At the r²SCAN+rVV10 level, a-Hf<sub>0.95</sub>Al<sub>0.05</sub>O<sub>0.79</sub>N<sub>0.79</sub> (remark: a learned potential made the glass) shows an electronic dielectric constant of 5.90 and a static relative permittivity of 25.1.

At the r²SCAN+rVV10 level, a-HfO<sub>2</sub>–SiO<sub>2</sub>–GeO<sub>2</sub> (75 mol% HfO<sub>2</sub>, 13 mol% SiO<sub>2</sub>, 12 mol% GeO<sub>2</sub>) (remark: a learned potential made the glass) shows an electronic dielectric constant of 3.87 and a static relative permittivity of 14.3.